rhombohedral Fr3Os2O8 (R-3m) / r2SCAN meta-GGA / net magnetic moment 3.00 μB per formula unit
rhombohedral CsNb3O6 (R-3) / r2SCAN meta-GGA / net magnetic moment 0.00 μB per formula unit
tetragonal GdPd2P2 (I4/mmm) / r2SCAN meta-GGA / net magnetic moment 0.00 μB per formula unit
tetragonal HfNi2Ge2 (I4/mmm) / r2SCAN meta-GGA / net magnetic moment 0.00 μB per formula unit
monoclinic Fe5Ni (C2/m) / DFT (PBEsol) (remark: not the ground state) / net magnetic moment 2.32 μB per formula unit
tetragonal U2IrC2 (I4/mmm) / DFT (PBEsol) / net magnetic moment 1.46 μB per formula unit
orthorhombic YNiC2 (Amm2) / r2SCAN+rVV10 / net magnetic moment 0.00 μB per formula unit
rhombohedral CoCu (R-3m) / WC (remark: other calculations of this phase find no net moment) / net magnetic moment 1.59 μB per formula unit
FeCo2O4 (Fd-3m) / rSCAN (remark: other calculations of this phase find no net moment) / net magnetic moment 9.56 μB per formula unit
L12 CrPd3 (Pm-3m) / PBEsol+SOC / net magnetic moment 0.00 μB per formula unit
Sr3VO4 (Pm-3m) / revPBE / net magnetic moment 0.00 μB per formula unit
tetragonal Mn4Rh3Au (I4/mmm) / r2SCAN meta-GGA / net magnetic moment 0.00 μB per formula unit